Calculated properties

compound & space group & method & result \\
\hline
sudovikovite (platinum diselenide) & - & r²SCAN+rVV10 & interband absorption onset energy 0.42 eV; solar absorptance α$_s$ (opaque) 48 %; T$_{lum}$ (film thickness 10 nm) 23 %; hyperbolic window width 0.00 eV; average interband ε₂ between 800 and 2500 nm 16 \\
GaTlGeTe$_3$ & #63 & r²SCAN+rVV10 & interband absorption onset energy 0.64 eV; solar absorptance α$_s$ (opaque) 52 %; T$_{lum}$ (film thickness 10 nm) 18 %; hyperbolic window width 0.00 eV; average interband ε₂ between 800 and 2500 nm 3.7 \\
Pd$_2$Sr$_3$O$_5$ & #71 & r²SCAN & interband absorption onset energy 1.58 eV; solar absorptance α$_s$ (opaque) 78 %; T$_{lum}$ (film thickness 10 nm) 62 %; hyperbolic window width 0.19 eV; average interband ε₂ between 800 and 2500 nm 0.19 \\
GaCu$_4$Sc & #216 & r²SCAN & interband absorption onset energy 0.61 eV; −ε′/ε″ (633 nm) 0.70; solar absorptance α$_s$ (opaque) 31 %; T$_{lum}$ (film thickness 10 nm) 16 %; average interband ε₂ between 800 and 2500 nm 48 \\
WSnCu$_6$S$_8$ & #115 & r²SCAN & interband absorption onset energy 0.63 eV; solar absorptance α$_s$ (opaque) 61 %; T$_{lum}$ (film thickness 10 nm) 40 %; hyperbolic window width 0.00 eV; average interband ε₂ between 800 and 2500 nm 8.8 \\